1. RbBa3Sr4Ir4Ta4O24 in P-43m: r²SCAN E<sub>f</sub> -2.6 eV atom⁻¹
2. K<sub>2</sub>O<sub>3</sub>SW in C2/m: r²SCAN E<sub>f</sub> -2.1 eV atom⁻¹
3. As2Sb2Se3Te3 in Imm2: GGA-PBEsol E<sub>f</sub> 0.0 eV atom⁻¹
4. CsMo<sub>2</sub>O<sub>8</sub>Y in P2/c: r²SCAN+rVV10 E<sub>f</sub> -2.7 eV atom⁻¹
5. double perovskite barium indium tantalate: r²SCANh E<sub>f</sub> -3.0 eV atom⁻¹
6. Ag<sub>2</sub>F<sub>8</sub>Mn in C2/m: r²SCAN+U E<sub>f</sub> -1.8 eV atom⁻¹
7. Mg3HgS4 in P-43m: GGA-PBEsol E<sub>f</sub> -1.1 eV atom⁻¹
8. Ir<sub>2</sub>PdSi<sub>2</sub> in P4/mbm: BLYP (remark: doubtful: it includes the strain energy of another functional's geometry) E<sub>f</sub> -0.3 eV atom⁻¹
9. AlCo<sub>2</sub>Fe<sub>2</sub> in R-3m: r²SCAN E<sub>f</sub> -0.3 eV atom⁻¹
10. F<sub>10</sub>RaZr<sub>2</sub> in C2/c: r²SCAN E<sub>f</sub> -4.1 eV atom⁻¹
11. Mo<sub>5</sub>TaW<sub>2</sub> in I4/mmm: GGA-PBEsol E<sub>f</sub> -0.1 eV atom⁻¹
12. AuLa in Pnma: r²SCAN E<sub>f</sub> -0.9 eV atom⁻¹
13. paraelectric cesium dihydrogen phosphate: rev-vdW-DF2 E<sub>f</sub> -1.9 eV atom⁻¹; vs measured: formation enthalpy -374 kcal/mol (298 K)
14. Heusler AlHfPd<sub>2</sub> in Fm-3m: r²SCAN E<sub>f</sub> -0.8 eV atom⁻¹
15. AlIr<sub>2</sub>Ti in I4/mmm: r²SCAN E<sub>f</sub> -1.1 eV atom⁻¹
16. AsCHfNb in P-3m1: r²SCAN E<sub>f</sub> -1.0 eV atom⁻¹